First-principles data

Task: estimate the PBEsol result for AgLaSi (space group I4₁md).
Answer: unit cell volume (12 atoms) 275.5 Å³

Task: estimate the EAM (force field) result for AlAuTi (space group F-43m).
Answer: cell volume 249.0 Å³ and number of formula units Z 4

Q: What does PET-OMat-S (machine-learned potential) give for F₆GaInMn (space group P312)?
A: The volume of the conventional unit cell (Z = 1) is 156.0 Å³.

Q: What does r2SCAN give for Ni₂RuW (space group I4/mmm)?
A: The unit cell volume (Z = 2) is 99.88 Å³.